Computed values

Calculations on holes in Hg2GeO4 (space group Fddd) with r²SCAN+SOC (remark: The undoped crystal's own electrons and holes change the coefficient by 10 μV/K or more up to 10¹⁸ per cm³ at 900 K, and the second set's often at heavier doping and lower temperature too. Those values hang on the gap, and on giving electrons and holes the same relaxation time. r2SCAN usually makes a gap too narrow. HSE06 gives these bands a gap of 2.47 eV) yield a Seebeck coefficient at 900 K (doping 1e+18 per cm³) of 856 μV/K, a Seebeck coefficient at 900 K (doping 1e+19 per cm³) of 668 μV/K, a Seebeck coefficient at 900 K (doping 1e+20 per cm³) of 469 μV/K and a Seebeck coefficient at 900 K (doping 1e+21 per cm³) of 270 μV/K.
With r²SCAN+rVV10, we obtain for Al (100) deposited on Ba2NF (10-14) a shortest distance across of 1.82 Å and an interface dipole of 2.95 eV.
Calculations on AlTi2 (space group P-62m) with r2SCAN meta-GGA yield a lowest optical phonon at the zone centre (negative if imaginary) of 187.5 cm⁻¹.
With r2SCAN meta-GGA, we obtain for CuIr2La5 (space group I4/mcm) a plasma frequency of 2.51 eV, a rms Fermi velocity of 2.45 ×10⁵ m/s, a resistivity times mean free path of 21.4 ×10⁻¹⁶ Ω m², a lowest plasma frequency of 2.35 eV, a highest plasma frequency of 2.59 eV and a resistivity times mean free path along best axis of 20.4 ×10⁻¹⁶ Ω m².
Calculations on Bi4Re16Ta14Ti4K (space group P4/mmm) with r2SCAN meta-GGA yield an energy of formation of -0.46 eV per atom.
With r2SCAN meta-GGA, we obtain for NdAsO4 (space group I4_1/a) (for T = 300 K) a lattice thermal conductivity of 8.6 W/(m K), an isotopically pure lattice thermal conductivity of 8.7 W/(m K), a lattice thermal conductivity in 100 nm grains of 5.5 W/(m K), a lattice thermal diffusivity of 3.6 mm²/s, an isochoric heat capacity of 2.41 MJ/(m³ K) and a heat capacity weighted anharmonic linewidth percent of frequency of 1.2.
Calculations on LuLiF4 (space group I4_1/amd) with r2SCAN meta-GGA yield a volume of 12.6 Å³ per atom.
With HSE06 hybrid DFT, we obtain for Zr4Sr3BaO12 (010) (space group Pm) (Sr2O2 termination above 2 O, from the bulk band edges) a surface electron affinity of -0.06 eV.
Calculations on a neutral Mg self-interstitial in Pt2MgSrSi2 (space group P-3m1) (54-atom cell, μi = μi(pure element)) with DFT (PBEsol) yield a defect formation energy of 1.90 eV.
With WC, we obtain for Co2Sc4Li (space group R-3m) a density of states within about 0.2 eV of the Fermi level of 0.912 states/eV per atom.
Calculations on Ta (100) deposited on ZrGeO4 (001) with r²SCAN+rVV10 yield a shortest distance across of 2.06 Å and an interface dipole of 0.0889 eV.
Calculations on PbP7 (space group P2_1/c) with HSE06+SOC yield a undoped conductivity over relaxation time (best conducting, 600 K) of 0.00011 ×10¹⁸ per Ω m s, a undoped conductivity over relaxation time (best conducting, 900 K) of 0.011 ×10¹⁸ per Ω m s, a undoped conductivity over relaxation time (second, 600 K) of 6e-05 ×10¹⁸ per Ω m s, a undoped conductivity over relaxation time (second, 900 K) of 0.0050 ×10¹⁸ per Ω m s, a undoped conductivity over relaxation time (third, 600 K) of 1.9e-05 ×10¹⁸ per Ω m s and a undoped conductivity over relaxation time (third, 900 K) of 0.0016 ×10¹⁸ per Ω m s.
Calculations on the 2p core orbital of sulfur in Ta3NiS6 (space group P6_322) (reference: 2H-TaS2, in space group 194) with r2SCAN meta-GGA yield a binding energy from the Fermi level of 161.60 eV, a binding energy shift of 0.79 eV, an initial state part of the shift of 0.65 eV and a screening part of the shift of 0.14 eV.
Calculations on Mg2AgCs2F7 (space group I4/mmm) with r2SCAN meta-GGA yield a hole mass (in the ab plane) of 7.4 m_e.
With r2SCAN meta-GGA, we obtain for Cr4Ga6Se15 (space group Cm) a net moment of 0.48 μB per atom.
With HSE06 hybrid DFT, we obtain for substitutional Cu on the Nb site in trigonal NbLiO3 (remark: further charges may be stable) an emission width at 300 K (electron capture at charge -2) of 0.68 eV.
Calculations on CeTa2VO8 (space group C2/m) with r²SCAN+U yield a site moments (Ce) of 0.82 μB and a site moments (V) of 1.61 μB.
Calculations on C8H6N2O (space group P2_1/c) with r²SCAN+rVV10 yield a field gradient Vzz (O) of 19.5 ×10²¹ V/m², a field gradient's asymmetry (O) of 0.56, a quadrupole coupling size (O) of 12.0 MHz and a highest NQR line (O) of 3.43 MHz.
With DFT (PBEsol), we obtain for the (110) surface of Ti5RuFe4 (space group P4/mmm) (4.2 Å film) a density of states within about 0.2 eV of the Fermi level of 1.217 states/eV per atom.
With r2SCAN meta-GGA, we obtain for PbCdY (space group P-62m) a volume of 26.6 Å³ per atom.
With r2SCAN meta-GGA, we obtain for Ti3ZrBa4O12 (space group R-3m) a distance to the next valence band of 0.10 eV.
Calculations on Cu2BeSnSe4 (space group I-4) with HSE06 hybrid DFT yield a calculated least direct gap of 1.20 eV.
Calculations on a-AlSiYOx (Al:Si:Y = 57:33:10) with r²SCAN+rVV10 (remark: a learned potential made the glass; this method failed its lab check; its conductivities tend to be low) yield a Allen-Feldman thermal conductivity (100 K) of 0.484 W/(m K), a Allen-Feldman thermal conductivity (150 K) of 0.714 W/(m K), a Allen-Feldman thermal conductivity (200 K) of 0.882 W/(m K), a Allen-Feldman thermal conductivity (250 K) of 1.00 W/(m K), a Allen-Feldman thermal conductivity (400 K) of 1.21 W/(m K) and a Allen-Feldman thermal conductivity (500 K) of 1.28 W/(m K).
With r2SCAN meta-GGA, we obtain for AlZn2CuY4 (space group R-3m) a resistivity times mean free path along worst axis of 16.6 ×10⁻¹⁶ Ω m².